monoclinic HfO2 in P21/c, C on O's site next to W on Hf's site
functional: PBE0
remark: the host may rearrange around C_O–W_Hf(+8); C_O–W_Hf(+8) may not be converged; C_O–W_Hf can rearrange into a lower defect; the host may rearrange around C_O(+6); C_O(+6) may not be converged
pairing energy (positive = bound) for C_O^6+ + W_Hf^2+ ⇌ (C_O-W_Hf)^8+: -2.55 eV